Formula, Symmetry, Method, Mean interband ε2 from 800 to 2500 nm
GeIn2SiSr, P3m1, r2SCAN, 4.5
Au3Zr, Pmmn, r2SCAN, 27
Au8In2Zn3, Cmmm, r2SCAN, 38
Au4CuGa2, R-3m, r2SCAN, 44
AuMg2Ni, P4/mmm, r2SCAN, 18
La3Cu2Si4, C2/m, r2SCAN, 21
BIr2PdSc, P4/mmm, r2SCAN, 28
Al2MgY, P4/mmm, r2SCAN, 20
Nb5Se4, I4/m, r2SCAN, 38
Ca3Ga4Ge4, C2/m, r2SCAN, 19
BaMgNiGa2, P4/mmm, r2SCAN, 21
Li2NiP2, P4/mbm, r2SCAN, 3.6
Ca2ScTe4Y, P2/m, r2SCAN+rVV10, 3.5
B2 SmTl, -, r2SCAN, 39
SrAg2Au10, Fmmm, r2SCAN, 47
Al3CoHf, Pnma, r2SCAN, 30